Simulation summary

Crystal, Symmetry, Theory, Result
Zn2(BO3)(OH), P21, r²SCAN, second-order elastic constant C44 33.7 GPa; second-order elastic constant C55 27.0 GPa; second-order elastic constant C66 31.1 GPa; second-order elastic constant C15 12.7 GPa; second-order elastic constant C25 7.7 GPa; second-order elastic constant C35 23.0 GPa
ScV3O9, C2/c, r²SCAN, "ω_max 1045 cm^-1; ωLO,max at Γ 1045 cm^-1; average phonon frequency 405 cm^-1; Debye temperature θD from the average phonon frequency 777 K; largest phonon band gap 113 cm^-1; phonon zero-point energy EZP 75.3 meV per atom"
SrCaMnF6, P312, r2SCAN+U, valence band effective density of states Nv at 300 K 1e+21 cm⁻³; energy separation to the next valence band of the same spin 0.00 eV; energy distance to the opposite-spin VBM 2.60 eV
Ni3Cu2Si2, R-3m, r²SCAN, interband part of Im ε(ω) at a photon energy of 0.5 eV 33; interband part of Im ε(ω) at a photon energy of 0.75 eV 34; interband part of Im ε(ω) at a photon energy of 1 eV 30; interband part of Im ε(ω) at a photon energy of 1.25 eV 24; interband part of Im ε(ω) at a photon energy of 1.5 eV 15; interband part of Im ε(ω) at a photon energy of 2 eV 12